{"compound": "NiAu₂Ba", "space_group": "#166", "method": "DFT-PBEsol", "volume of the unit cell (hexagonal axes) [Å³]": 280.2, "number of formula units Z": 3}
{"compound": "Li2CaSnS4", "space_group": "I-42m", "method": "r2SCAN+rVV10", "volume of the unit cell [Å³]": 336.2, "number of atoms in the cell": 16, "volume per atom [Å³]": 21.01}
{"compound": "BaAgSb", "space_group": "P-6m2", "method": "r2SCAN+rVV10", "volume of the unit cell (9 atoms) [Å³]": 281.2}
{"compound": "Fe₄Na₃As₂P₂", "space_group": "#139", "method": "DFT (r2SCAN)", "volume of the unit cell [Å³]": 395.6, "number of formula units Z": 2}
{"compound": "AuYb", "space_group": "#63", "method": "DFT (r2SCAN)", "volume of the unit cell (Z = 4) [Å³]": 192.1}
{"compound": "Mo₂La₃N₆", "space_group": "#139", "method": "DFT (r2SCAN)", "volume of the unit cell [Å³]": 320.1, "number of atoms in the cell": 22}
{"compound": "BaMgAgGa2", "space_group": "F222", "method": "DFT (r2SCAN)", "volume of the unit cell [Å³]": 1459, "number of formula units Z": 12}
{"compound": "FeO(OH)", "space_group": "I4/m", "method": "DFT-PBE", "volume of the unit cell (32 atoms) [Å³]": 335.7}
{"compound": "Ta₃C₂N", "space_group": "#71", "method": "DFT (r2SCAN)", "volume of the unit cell (Z = 2) [Å³]": 131.9}
{"compound": "Mg2FeRuO6", "space_group": "R32", "method": "r2SCAN+U", "volume of the unit cell (hexagonal axes, 60 atoms) [Å³]": 623.4}
{"compound": "Zr₂CaBaO₆", "space_group": "#225", "method": "PBEsol+U", "volume of the unit cell [Å³]": 568.1, "number of formula units Z": 4}
{"compound": "CaB₂SnO₆", "space_group": "#148", "method": "PET-OMAD-S (machine-learned potential)", "volume of the unit cell (hexagonal axes, Z = 3) [Å³]": 329.6}
{"compound": "SnHfO₄", "space_group": "#65", "method": "TM", "volume of the unit cell (Z = 2) [Å³]": 149.1, "volume per atom [Å³]": 12.42}
{"compound": "RuNbWTa", "space_group": "#216", "method": "PET-OMAD-S (machine-learned potential)", "volume of the unit cell [Å³]": 253.9, "number of atoms in the cell": 16}
{"compound": "V8Ru", "space_group": "R-3", "method": "DFT (r2SCAN)", "volume of the unit cell (hexagonal axes) [Å³]": 356.4, "number of atoms in the cell": 27}
{"compound": "Co₆OF₁₁", "space_group": "#38", "method": "r2SCAN+U", "volume of the unit cell [Å³]": 412.6, "number of atoms in the cell": 36}